Computed values

RhCu intermetallic (space group I4<sub>1</sub>/amd) was studied in HSE06, where its DOS near E<sub>F</sub> (about ±0.2 eV) equals 0.551 states/eV per atom and its average Fermi velocity equals 3.336 10⁵ m/s.
The (100) surface of CaAg2Ge2 (space group I4/mmm) (4.3 Å film) was studied in PBEsol (remark: doubtful), where its DOS near E<sub>F</sub> (about ±0.2 eV) equals 0.622 states/eV per atom.
NbFe<sub>5</sub> intermetallic (space group F-43m) (at 6 GPa) was studied in WC, where its DOS near E<sub>F</sub> (about ±0.2 eV) equals 1.141 states/eV per atom, its DOS spin polarization near E<sub>F</sub> equals -45.70 % and its maximum site-projected spin moment equals 2.731 μ_B.
Within r2SCAN+rVV10, the iridium silicide Ir<sub>3</sub>Si (space group I4/mcm) is found to have a DOS near E<sub>F</sub> (about ±0.2 eV) of 0.532 states/eV per atom.
Within r²SCAN, In<sub>3</sub>Al<sub>2</sub>N<sub>2</sub>As<sub>3</sub> (space group R3m) (on the lattice of In3Al2N2P3) is found to have a DOS near E<sub>F</sub> (about ±0.2 eV) of 0.065 states/eV per atom.
Ru2CuNi (space group Pmm2) was studied in rSCAN, where its DOS near E<sub>F</sub> (about ±0.2 eV) equals 0.894 states/eV per atom and its average Fermi velocity equals 3.577 10⁵ m/s.
Nb<sub>4</sub>Ru<sub>5</sub>Ir intermetallic (space group P-1) was studied in LDA, where its DOS near E<sub>F</sub> (about ±0.2 eV) equals 0.667 states/eV per atom.
Co<sub>2</sub>Ni<sub>2</sub>GeSi (space group P4mm) was studied in HSE06, where its DOS near E<sub>F</sub> (about ±0.2 eV) equals 0.316 states/eV per atom, its DOS spin polarization near E<sub>F</sub> equals 26.46 % and its maximum site-projected spin moment equals 1.837 μ_B.
The (001) surface plane of cobalt platinum silicide CoPtSi<sub>2</sub> (space group P2<sub>1</sub>) (9.4 Å film) was studied in PBEsol, where its DOS near E<sub>F</sub> (about ±0.2 eV) equals 0.586 states/eV per atom.
Within r²SCAN, In4BiTe3 (space group I4/mmm) is found to have a DOS near E<sub>F</sub> (about ±0.2 eV) of 0.361 states/eV per atom.
GaAl<sub>2</sub>N<sub>2</sub>P (space group P3m1) was studied in r²SCAN, where its DOS near E<sub>F</sub> (about ±0.2 eV) equals 0.059 states/eV per atom.
the vanadium tungsten carbide VW<sub>2</sub>C<sub>2</sub> (space group Immm) was studied in r²SCAN, where its DOS near E<sub>F</sub> (about ±0.2 eV) equals 0.423 states/eV per atom.
Within rev-vdW-DF2, Sr2PdAl (space group R3m) is found to have a DOS near E<sub>F</sub> (about ±0.2 eV) of 0.812 states/eV per atom and an average Fermi velocity of 4.045 10⁵ m/s.
the calcium cobalt germanide CaCo<sub>2</sub>Ge<sub>2</sub> (space group I4/mmm) was studied in HSEsol, where its DOS near E<sub>F</sub> (about ±0.2 eV) equals 0.215 states/eV per atom.
Within HSE06, the (100) surface plane of SrMgPd<sub>2</sub>Ga intermetallic (space group I-4m2) (4.2 Å film) (remark: doubtful) is found to have a DOS near E<sub>F</sub> (about ±0.2 eV) of 0.394 states/eV per atom.
Within r²SCAN, MgHfPdIn intermetallic (space group F-43m) is found to have a DOS near E<sub>F</sub> (about ±0.2 eV) of 0.392 states/eV per atom, a direction-averaged Drude plasma frequency of 5.070 eV and an orientationally averaged ρλ figure of merit of 13.97 10⁻¹⁶ Ω m².
Within TM, MnZn<sub>2</sub> intermetallic (space group P4/mmm) (remark: not the ground state) is found to have a DOS near E<sub>F</sub> (about ±0.2 eV) of 0.671 states/eV per atom, an average Fermi velocity of 4.496 10⁵ m/s, a DOS spin polarization near E<sub>F</sub> of -49.36 % and a maximum site-projected spin moment of 3.011 μ_B.
Hf2AlSiGe (space group Imm2) was studied in optPBE-vdW, where its DOS near E<sub>F</sub> (about ±0.2 eV) equals 0.397 states/eV per atom.
Ca<sub>2</sub>MgGeN (space group P4/mmm) was studied in r²SCAN, where its DOS near E<sub>F</sub> (about ±0.2 eV) equals 0.409 states/eV per atom, its Hill shear modulus equals 49.61 GPa, its modulus of elasticity (Hill average) equals 119.3 GPa, its elastic stiffness c11 equals 123.4 GPa, its elastic stiffness c12 equals 16.21 GPa and its elastic stiffness c13 equals 48.32 GPa.
CrHf<sub>2</sub>Pd intermetallic (space group Fm-3m) was studied in PBEsol+SOC, where its DOS near E<sub>F</sub> (about ±0.2 eV) equals 0.742 states/eV per atom.
Within PBEsol, Ti<sub>3</sub>Pd<sub>5</sub> intermetallic (space group P4/mmm) is found to have a DOS near E<sub>F</sub> (about ±0.2 eV) of 0.668 states/eV per atom.
TiGe2 (space group Fddd) (on the lattice of TiSi2) was studied in optPBE-vdW, where its DOS near E<sub>F</sub> (about ±0.2 eV) equals 0.342 states/eV per atom.
Within HSE06, Ge<sub>3</sub>Si<sub>4</sub>C<sub>3</sub> (space group Cm) (+1% biaxial strain in the (100) plane) is found to have a DOS near E<sub>F</sub> (about ±0.2 eV) of 0.075 states/eV per atom, a strain energy per atom of 2.022 meV/atom and an avg. in-plane stress (+ = tension) of 2.123 GPa.
Within PBEsol, Mg<sub>6</sub>CuGa<sub>2</sub> intermetallic (space group P-62m) is found to have a DOS near E<sub>F</sub> (about ±0.2 eV) of 0.385 states/eV per atom.
Mg5AgSn4 (space group P4/mmm) was studied in PBEsol, where its DOS near E<sub>F</sub> (about ±0.2 eV) equals 0.386 states/eV per atom.
the niobium ruthenium germanide NbRu<sub>4</sub>Ge<sub>3</sub> (space group Pmmm) was studied in PBEsol+SOC, where its DOS near E<sub>F</sub> (about ±0.2 eV) equals 0.409 states/eV per atom.
The (10-11) surface plane of lithium barium cadmium germanide Li<sub>2</sub>BaCd<sub>2</sub>Ge<sub>2</sub> (space group R-3m) (11.7 Å film) was studied in TM, where its DOS near E<sub>F</sub> (about ±0.2 eV) equals 0.224 states/eV per atom.
Within MS2, WPd3 (space group I4/mmm) (at 5 GPa) is found to have a DOS near E<sub>F</sub> (about ±0.2 eV) of 0.632 states/eV per atom and an average Fermi velocity of 3.966 10⁵ m/s.
Within BEEF-vdW, the strontium nickel palladium silicide SrNiPdSi (space group P-6m2) is found to have a DOS near E<sub>F</sub> (about ±0.2 eV) of 0.560 states/eV per atom.
The (100) surface plane of YPd<sub>2</sub>Sn<sub>2</sub> intermetallic (space group P4/nmm) (6.6 Å film) was studied in PBEsol, where its DOS near E<sub>F</sub> (about ±0.2 eV) equals 0.669 states/eV per atom.
Within r²SCAN, ScTiMo<sub>4</sub> intermetallic (space group F-43m) (on the lattice of ScHfMo4) is found to have a DOS near E<sub>F</sub> (about ±0.2 eV) of 0.787 states/eV per atom, a direction-averaged Drude plasma frequency of 4.838 eV and an orientationally averaged ρλ figure of merit of 10.51 10⁻¹⁶ Ω m².
Within HSE06, ordered Ta<sub>0.5</sub>Nb<sub>0.5</sub>Co<sub>3</sub> (space group Fm-3m) (+3% biaxial strain in the (110) plane, other dimensions held) is found to have a DOS near E<sub>F</sub> (about ±0.2 eV) of 0.387 states/eV per atom, a strain energy per atom of 39.49 meV/atom and an avg. in-plane stress (+ = tension) of 17.02 GPa.